Calculated properties

Fe2CrCSn in P4/mmm, -2% biaxial strain in the (001) plane
functional: rVV10
remark: doubtful
magnetocrystalline anisotropy energy (MAE, easy axis positive): 0.121 meV/atom
MCA energy density (+ easy axis, − easy plane): 1.651 MJ/m³
m_L (most magnetic element): 0.019 μB
strain energy: 10.31 meV/atom
average in-plane stress (σ_xx + σ_yy)/2 (tensile > 0): -6.919 GPa